First-principles data

fluorite CdF2 in Fm-3m was studied in DFT-PBEsol, where its lowest optical phonon at the zone centre (negative if imaginary) equals 217.9 cm⁻¹, its mean linear thermal expansion coefficient at 300 K equals 18.46 10⁻⁶/K, its mean Grüneisen parameter at 300 K equals 2.111, its heat capacity at constant pressure at 300 K equals 69.72 J/(mol K) and its entropy at 298.15 K equals 84.21 J/(mol K). In experiments on CdF2 (Fm-3m), the linear thermal expansion coefficient is 21 10⁻⁶/K (fluorite, 298 K), the Grüneisen parameter is 2.45, the heat capacity is 66 J/(mol K) (298 K) and the standard entropy is 77.4 J/(mol K) (single crystal, 298 K).